| Compound | Space group | Theory | Result |
|---|---|---|---|
| PtPd2Mg | P4/mmm | r2SCAN | cell volume 60.77 Å³; number of formula units Z 1 |
| monoclinic Ca3ZrSi2O9 | P2_1/c | r2SCAN | conventional cell volume 782.4 Å³; number of atoms in the cell 60 |